{"formula": "(310) PtGeO4 surface", "sg": "Cmmm", "xc": "DFT-r2SCAN", "surface energy [J/m²]": 1.56}
{"formula": "Nb10Si7", "sg": "P-31m", "case": "(0001) surface, ending in half a plane of Nb over 3 Nb", "xc": "DFT-r2SCAN", "surface energy [J/m²]": 2.22}